Calculated properties

Cd2Zn2S3Te (Pmm2) by PET-MAD-S 1.6+D3(BJ) (machine-learned potential) => volume of the unit cell 192.3 Å³, number of atoms in the cell 8
SrCa3Ti8F40 (Cm) by PBE0 => cell volume V 1681 Å³, number of formula units Z 2, volume per atom 16.16 Å³
CuAu2RhO4 (P2/m) by r2SCAN => cell volume (Z = 1) 98.56 Å³
skutterudite LaRu4Sb12 by SCAN => unit cell volume 800.4 Å³, number of atoms in the cell 34
Hf2PdSi2 (Immm) by PBEsol => cell volume V (10 atoms) 162.3 Å³
ZnV2Se4 (C2/m) by r2SCAN => unit cell volume (Z = 2) 259.8 Å³
CdZnS2 (P-4m2) by PBEsol => unit cell volume 174.5 Å³, number of formula units Z 2, volume per atom 21.81 Å³
ThPdSn (F-43m) by LDA => volume of the unit cell 296.0 Å³, number of atoms in the cell 12
FrPbF3 (R3c) by r2SCAN => unit cell volume (hexagonal axes) 681.0 Å³, number of formula units Z 6
K3Au3As2 (R-3m) by LAK => volume of the unit cell (hexagonal axes, 24 atoms) 710.9 Å³
SrSb2O2(CO3)2 (Ccc2) by PBEsol => volume of the conventional unit cell (Z = 4) 670.3 Å³
Ti2HfCN2 (P-3m1) by PBE => unit-cell volume (6 atoms) 63.60 Å³
VTiC2 (R-3m) by LDA => cell volume (hexagonal axes, 12 atoms) 109.7 Å³
MnFe3B4 (Cm) by r2SCAN => conventional cell volume 130.7 Å³, number of formula units Z 2
HfGa4 (Im-3m) by PBEsol => unit cell volume (Z = 2) 236.6 Å³
chalcopyrite silver aluminum sulfide by r2SCAN => volume of the unit cell 338.6 Å³, number of atoms in the cell 16, volume per atom 21.17 Å³
delafossite AgAlO2 (R-3m) by r2SCAN => unit cell volume (hexagonal axes) 132.1 Å³, number of atoms in the cell 12, volume per atom 11.01 Å³
MgGa2SiN4 (Pmn2_1) by r2SCAN+rVV10 => unit cell volume (16 atoms) 174.7 Å³, volume per atom 10.92 Å³
BaCd2AuZn (I4mm) by PBEsol => cell volume (10 atoms) 242.3 Å³
V2H (I41/amd) by r2SCAN => volume of the conventional unit cell (Z = 8) 228.4 Å³, volume per atom 9.518 Å³
LiIrGe (P4/nmm) by r2SCAN => cell volume V 100.8 Å³, number of atoms in the cell 6
ordered Na1.75Li0.25O (P-43m) by PBE => cell volume V 166.3 Å³, number of atoms in the cell 12
LiSc(SeO4)2 (I-4) by r2SCAN => volume of the conventional unit cell 254.9 Å³, number of formula units Z 2
ordered Ba0.5Ca0.5MoO4 (I-4) by PET-OMAD-S (machine-learned potential) => volume of the unit cell (24 atoms) 350.8 Å³, volume per atom 14.62 Å³